Simulation summary

cubic HfRu (110)/tetragonal ZnF$_{2}$ (110) junction, lattice match 4 by r2SCAN+rVV10 → shortest distance across 2.19 Å, interface dipole -0.461 eV
Im-3m Ir3Ge7(110) on P212121 BaSiO3(001) by r2SCAN+rVV10 → shortest distance across 1.94 Å, interface dipole 2.01 eV
trigonal SiO$_{2}$ (01$\bar{1}$1)/cubic CdO (100) junction by r2SCAN+rVV10 → shortest distance across 1.64 Å
rhombohedral Pt$_{2}$Te$_{3}$ (0001)/cubic BeTe (110) junction by r2SCAN+rVV10 → shortest distance across 3.67 Å, interface dipole 0.172 eV
Fm-3m Co(111) on Fm-3m NiO(100) by r2SCAN+rVV10 → shortest distance across 2.01 Å, interface dipole 1.29 eV
hexagonal MnAs (10$\bar{1}$0)/cubic SrTiO$_{3}$ (100) junction, lattice match 2 by r2SCAN+rVV10 → shortest distance across 1.98 Å, interface dipole 0.523 eV
Pn-3m SiC2N4(100) on P4/nmm BaHCl(001) by r2SCAN+rVV10 → shortest distance across 2.17 Å
tetragonal Sn (101)/tetragonal HfSiO$_{4}$ (100) junction by r2SCAN+rVV10 → shortest distance across 2.27 Å, interface dipole -0.350 eV
hexagonal Ru (10$\bar{1}$0)/orthorhombic MgB$_{4}$ (001) junction by r2SCAN+rVV10 → shortest distance across 2.17 Å, interface dipole 0.183 eV
orthorhombic MoGe$_{2}$ (001)/cubic HfO$_{2}$ (111) junction by r2SCAN+rVV10 → shortest distance across 2.12 Å, interface dipole 0.13 eV
cubic Cu$_{3}$NbS$_{4}$ (110)/tetragonal HgCdTe$_{2}$ (100) [zincblende (110)] junction by r2SCAN+rVV10 → shortest distance across 2.48 Å
cubic InAs (110)/cubic Cu$_{2}$O (110) junction by r2SCAN+rVV10 → shortest distance across 2.28 Å
cubic HfRu (110)/cubic IrSb$_{3}$ (110) junction by r2SCAN+rVV10 → shortest distance across 2.55 Å
cubic CoSi$_{2}$ (111)/hexagonal BN (0001) junction by r2SCAN+rVV10 → shortest distance across 3.46 Å, interface dipole 0.49 eV
hexagonal MoP (10$\bar{1}$0)/rhombohedral CuRhO$_{2}$ (10$\bar{1}$4) junction by r2SCAN+rVV10 → shortest distance across 1.60 Å
hexagonal Co (0001)/monoclinic ZrS$_{3}$ (001) junction by r2SCAN+rVV10 → shortest distance across 2.16 Å, interface dipole 0.298 eV